Computed values

Compound, Symmetry, Method, Remark, Result
NaInSnSe4, I-4, r2SCAN+rVV10, -, cell volume 429.4 Å³; number of atoms in the cell 14; volume per atom 30.67 Å³
AlSeCl, Pmmn, r2SCAN+D3(BJ), -, volume of the conventional unit cell 128.1 Å³; number of atoms in the cell 6; volume per atom 21.36 Å³
CaAg2Zn2, I4/mmm, DFT (r2SCAN), -, unit-cell volume 403.8 Å³; number of formula units Z 4
CrBr3 (chromium tribromide), R-3, rVV10, -, "volume of the unit cell (hexagonal axes, Z = 6) 645.1 Å³; volume per atom 26.88 Å³"
θ-alumina, -, rigid-ion Morse (force field), -, unit-cell volume (Z = 4) 178.7 Å³
NiPd3S4, P4_2/m, DFT (r2SCAN), -, unit cell volume 267.8 Å³; number of formula units Z 2; volume per atom 16.74 Å³
TlI-type tin monosulfide, -, DFT-PBEsol, -, unit cell volume (8 atoms) 184.4 Å³
Cd4SSeTe2, Cmmm, PET-OMAD-S (machine-learned potential), -, cell volume (16 atoms) 386.8 Å³; volume per atom 24.17 Å³
K2PtP2, Cmcm, DFT-PBE, -, unit-cell volume 545.8 Å³; number of atoms in the cell 20
LaCoO3 (lanthanum cobaltite), C2/c, r2SCAN+U, -, unit cell volume 237.4 Å³; number of atoms in the cell 20
Ni4Al, I4/m, DFT (r2SCAN), -, unit cell volume 108.6 Å³; number of atoms in the cell 10
MnRhCd2, Fm-3m, DFT-PBEsol, -, conventional cell volume 257.7 Å³; number of formula units Z 4; volume per atom 16.10 Å³
LiBH3, P21/c, r2SCAN+rVV10, -, cell volume 145.4 Å³; number of formula units Z 4; volume per atom 7.270 Å³
YNiBi, P4_2/mmc, DFT (r2SCAN), -, unit cell volume 271.0 Å³; number of formula units Z 4
GaAlO3, R-3, SevenNet-0+D3(BJ) (machine-learned potential), -, "volume of the unit cell (hexagonal axes, 30 atoms) 277.5 Å³"
Y3ScO6, R-3, DFT (r2SCAN), -, conventional cell volume (hexagonal axes) 846.0 Å³; number of atoms in the cell 60; volume per atom 14.10 Å³
Si2CGe, Pmn2_1, MACE-MPA-0 (machine-learned potential), doubtful: it relaxed to a cell whose proportions differ from the given one's by over 8%, cell volume 117.4 Å³; number of atoms in the cell 8
Na2PbOTe, P4/mmm, vdW-DF2, -, unit cell volume (Z = 1) 120.5 Å³; volume per atom 24.10 Å³
Cs2Au2HfSe3S, P1, DFT-PBEsol, -, cell volume (Z = 1) 261.4 Å³
NbSe (niobium monoselenide), P6_3/mmc, HISS, -, unit cell volume 69.21 Å³; number of formula units Z 2
Tl3Al3Se5Te, Cm, r2SCAN+D4, -, conventional cell volume (24 atoms) 698.5 Å³
Ca2Fe3O8, P-1, DFT (r2SCAN), -, unit cell volume (13 atoms) 155.3 Å³
Pb2GeSn, Pmm2, DFT (r2SCAN), -, conventional cell volume 282.1 Å³; number of atoms in the cell 8
MgSnCl6, R-3, DFT (r2SCAN), -, cell volume V (hexagonal axes) 571.1 Å³; number of atoms in the cell 24
SrMg2N2, P-3m1, DFT-PBEsol, -, cell volume 71.10 Å³; number of formula units Z 1
PbTe (lead telluride), P6_3/mmc, PET-MAD-S 1.6 (machine-learned potential), -, conventional cell volume 141.8 Å³; number of formula units Z 2; volume per atom 35.46 Å³
AlP (aluminum phosphide), P4_2/mnm, r2SCAN+D3(BJ), -, unit cell volume (Z = 4) 170.1 Å³; volume per atom 21.26 Å³
Ba3Rh4Ge4, I-43m, DFT (r2SCAN), -, unit cell volume (Z = 2) 488.8 Å³
ZnRh, Pm-3m, DFT (r2SCAN), -, cell volume V 26.74 Å³; number of atoms in the cell 2
HgZnC4N4S4, I-4, r2SCAN+SOC, -, unit-cell volume 569.5 Å³; number of formula units Z 2
MgHgZnSSe2, Cc, TPSSh, -, volume of the unit cell 601.4 Å³; number of formula units Z 4; volume per atom 25.06 Å³
Ca2ZnBN3, I4/mmm, MACE-MPA-0 (machine-learned potential), -, unit cell volume (28 atoms) 387.6 Å³; volume per atom 13.84 Å³